Simulation summary

| formula | symmetry | system | functional | result |
|---|---|---|---|---|
| YScZr2Sb2 | I4mm | - | DFT-r2SCAN | mean Bader effective charge QB of Y 1.52 e; mean Bader effective charge QB of Sc 1.41 e; mean Bader effective charge QB of Zr 0.55 e; mean Bader effective charge QB of Sb -2.01 e |
| Mg7Si4O14(OH)2 | C2 | - | revPBE | ΔEf -2.42 eV per atom |
| V7P4 | C2/m | - | DFT-r2SCAN | ρλ along the worst axis 21.5 ×10⁻¹⁶ Ω m² |
| Li2CN2 | I4/mmm | Cu on Li's site | r²SCAN with HSE06 band edges | ZPL (e⁻ capture at q = +1) 3.03 eV; dFC (electron capture, initial charge state +1) 0.67 eV; avg. phonon energy (e⁻ capture at q = +1) 118 meV; lower bound to the Huang-Rhys S factor for electron capture at a centre in charge state +1 5.7; classical energy barrier to non-radiative electron capture by the defect in charge state +1 2.07 eV; photoluminescence peak energy for radiative recombination of a conduction-band electron with the defect in charge state +1 2.35 eV |
| Ca4O3F2 | C2/m | hole carriers | r²SCAN + SOC | highest power factor normalised by the relaxation time at room temperature 12 ×10¹⁰ W/(m K² s); highest power factor normalised by the relaxation time at 600 K 25 ×10¹⁰ W/(m K² s); highest power factor normalised by the relaxation time at 900 K 30 ×10¹⁰ W/(m K² s) |
| Ba6Pt2NBr3 | C2/m | - | r²SCAN+rVV10 | per-atom electron population of the occupied Ba(5p) states 5.9; barium 5p band centre (filled states only, Fermi level at zero) -14.32 eV; per-atom electron population of the occupied Pt(5d) states 9.5; platinum 5d band centre (filled states only, Fermi level at zero) -3.26 eV; per-atom electron population of the occupied N(2p) states 4.7; nitrogen 2p band centre (filled states only, Fermi level at zero) -2.04 eV |
| SnGeSe4 | P-42c | - | DFT-HSE06 | ε∞ 6.78; optical index n 2.60; birefringence δ 0.050; R (below Eg) 0.198; electronic contribution to the polarizability 26.9 Å³ per formula unit |
| TaNbC2 | P-6m2 | under an applied pressure of 5 GPa | DFT-r2SCAN | lowest Γ-point phonon frequency excluding acoustic modes (imaginary reported as negative) 159.1 cm⁻¹ |
| Sr3Bi2Se6 | R-3m | -1.5% strain applied along the [1-100] axis | rVV10 | lowest Γ-point phonon frequency excluding acoustic modes (imaginary reported as negative) 23.88 cm⁻¹ |
| RbKGa2H8 | R-3 | - | DFT-r2SCAN | distance to the convex hull 13 meV atom⁻¹; energy of cohesion 2.41 eV per atom; density 2.26 g/cc |
| Al2BiP | I-42d | Mg_i defect | r²SCAN+rVV10, against HSE06's band edges | deepest defect level measured from the nearest band edge 0.14 eV |
| Sr2Mg5As3N2 | I4/mmm | - | DFT-r2SCAN | density of states at the Fermi level 0.35 per eV per atom |